DFT results

Q: What does r²SCAN+rVV10 give for BaMgTe₂ (Pnma)?
A: The total spin moment per formula unit is 0.00 μB.

Task: estimate the r2SCAN result for CsMg₂Si₂ (I4/mmm).
Answer: total spin moment per formula unit 0.00 μB

Task: estimate the PBEsol result for Nb2Mn2Al (C2/m) (remark: the magnetic order is undecided).
Answer: total spin moment per formula unit 0.00 μB

Task: estimate the r²SCAN+rVV10 result for BC₃₅N₂ (Cm).
Answer: total spin moment per formula unit 0.10 μB